r²SCAN gives Tm₂In in I4/mcm (remark: 4f moments left out) a total magnetic moment per formula unit of 1.0 μB.

r²SCAN predicts that Li₃NiIr₃Si in R3̄m has a total spin moment of 0.00 μB/formula unit.

r²SCAN predicts that TlCuZrSe₃ in Cmcm has a total magnetization of 0.00 μB per formula unit.

r²SCAN predicts that GaAl₂P₃ in Cmc2₁ has a magnetic moment of 0.00 μB/formula unit.

r2SCAN+rVV10 predicts that Bi2Sn3Te2S4 in R-3m has a magnetic moment of 0.00 μB per formula unit.

r2SCAN+D4 gives TiOCl in Pmmn a net magnetic moment of 0.00 μB/formula unit.

r²SCAN gives Ca₄La₃Au₃ in P6₃mc a magnetic moment of 0.00 μB per formula unit.

r²SCAN gives TaVMo in Imma a total magnetic moment of 0.00 μB per formula unit.